Computed values

Calculations on KSbClF<sub>3</sub> in Pbca, orthorhombic with r²SCAN yield a per-atom electron population of the occupied K(3p) states of 6.0, a DOS-weighted average of E − E<sub>VBM</sub> over occupied K 3p states of -11.17 eV, a per-atom electron population of the occupied Sb(5s) states of 1.7, a DOS-weighted average of E − E<sub>VBM</sub> over occupied Sb 5s states of -5.56 eV, a per-atom electron population of the occupied Sb(5p) states of 1.3 and a DOS-weighted average of E − E<sub>VBM</sub> over occupied Sb 5p states of -3.56 eV.
With r²SCAN, we obtain for Y(CH<sub>3</sub>ON)<sub>2</sub>(HCO<sub>2</sub>)<sub>3</sub> in C2, monoclinic a lattice vibrational free energy at 50 K of 184 meV atom⁻¹, a lattice vibrational free energy at 100 K of 183 meV atom⁻¹, a lattice vibrational free energy at 200 K of 174 meV atom⁻¹, a lattice vibrational free energy at 298 K of 161 meV atom⁻¹, a lattice vibrational free energy at 600 K of 98 meV atom⁻¹ and a lattice vibrational free energy at 1000 K of -26 meV atom⁻¹.
Calculations on Er on Ge's site in GeO in Pca21 with r²SCAN+rVV10 with HSE06 band edges (remark: further charges may be stable; 4f levels left out) yield a charge-state transition level (−1/+1) referenced to the VBM of 1.57 eV and a charge-state transition level (−1/+1) under the CBM of 1.15 eV.
With HSE06+SOC, we obtain for the InAlAs (In fraction 0.6875)/InAsP (P fraction 0.75) interface on InP(110) a band offset CBM(InAs<sub>0.25</sub>P<sub>0.75</sub>) − CBM(In<sub>0.6875</sub>Al<sub>0.3125</sub>As) of -0.100 eV, a band offset VBM(In<sub>0.6875</sub>Al<sub>0.3125</sub>As) − VBM(InAs<sub>0.25</sub>P<sub>0.75</sub>) of 0.190 eV, a calculated energy gap of In<sub>0.6875</sub>Al<sub>0.3125</sub>As of 1.024 eV and a calculated energy gap of InAs<sub>0.25</sub>P<sub>0.75</sub> of 1.114 eV.
Calculations on rhombohedral CaUO<sub>4</sub> with r²SCAN yield an E<sub>hull</sub> of 0.0 meV atom⁻¹, a cohesion energy of 6.63 eV atom⁻¹, a ρ of 7.44 g/cc and a formation enthalpy with spin-orbit coupling of -3.513 eV atom⁻¹. As measured, it has a density of 7.45 g/cm³ and a formation enthalpy of -2002.3 kJ/mol, or -3.4587 eV/atom (298.15 K, solution calorimetry).
With rSCAN, we obtain for Mg<sub>2</sub>STe in P3m1, trigonal (+2.25% biaxial strain in the (0001) plane, other dimensions held) an E(ε) − E(0) of 8.121 meV atom⁻¹ and an average in-plane stress (σ<sub>xx</sub> + σ<sub>yy</sub>)/2 (tensile > 0) of 2.130 GPa.
With r²SCAN+rVV10 with HSE06 band edges, we obtain for monolayer phosphorene stacked on monolayer ZrS<sub>2</sub> (remark: unreliable, as it has next to no gap) a band offset CBM(phosphorene) − CBM(ZrS<sub>2</sub>) of 1.07 eV.
With SevenNet-0 (machine-learned potential), we obtain for In<sub>7</sub>PSb<sub>6</sub> in I-4m2, tetragonal an isotropic shear modulus μ (Hill approximation) of 12.85 GPa, an E<sub>VRH</sub> of 34.70 GPa, an elastic stiffness constant C<sub>11</sub> of 55.61 GPa, an elastic stiffness constant C<sub>12</sub> of 26.86 GPa, an elastic stiffness constant C<sub>13</sub> of 32.33 GPa and an elastic stiffness constant C<sub>33</sub> of 53.70 GPa.
Calculations on RhAuSn<sub>4</sub> in P4/mmm, tetragonal with r²SCAN yield a per-atom electron population of the occupied Sn(5p) states of 2.5 and an occupied Sn 5p band center relative to the Fermi level of -3.80 eV.
With r²SCAN+rVV10, we obtain for AlTe in P6<sub>3</sub>/mmc, hexagonal an elastic shear modulus of 15.7 GPa, a tensile modulus of 39.0 GPa, a Poisson's ratio (μ) of 0.24, a ρ of 4.09 g/cc, an inverse volume compressibility of 22.0 GPa and a universal anisotropy of 2.5.
Calculations on SrLaAu2Ge2 in Imm2 with r²SCAN yield a g(E<sub>F</sub>) of 0.51 per eV per atom.
Calculations on electrons as charge carriers in Sr<sub>2</sub>Ca<sub>2</sub>P<sub>2</sub>O in I4/mmm, tetragonal with r²SCAN+SOC yield a thermopower S with 1e+18 carriers/cm³ at 900 K of -512 uV/K, a thermopower S with 1e+19 carriers/cm³ at 900 K of -316 uV/K and a thermopower S with 1e+20 carriers/cm³ at 900 K of -141 uV/K.
Calculations on the Cs<sub>2</sub>TeO<sub>4</sub> (001) surface in Pnma, orthorhombic (outermost layer O, subsurface CsTeO) with r²SCAN yield a vertical relaxation of surface oxygen (negative towards the centre of the slab) of -0.64 Å.
Calculations on LaRhAg in Pmma with r²SCAN yield a wavelength of the reflectance dip of 410 nm and a reflectivity at the dip wavelength of 46 %.
Calculations on Dy4B4O11F2 in C2/c with r²SCAN yield an elastic constant C<sub>11</sub> of 295 GPa, an elastic constant C<sub>12</sub> of 99.7 GPa, an elastic constant C<sub>13</sub> of 92.4 GPa, an elastic constant C<sub>22</sub> of 277 GPa, an elastic constant C<sub>23</sub> of 119 GPa and an elastic constant C<sub>33</sub> of 258 GPa.
With r²SCAN, we obtain for YNbIr<sub>2</sub>Sb<sub>2</sub> in Pmn2<sub>1</sub>, orthorhombic a highest longitudinal-optic (LO) polar mode frequency of 255 cm-1.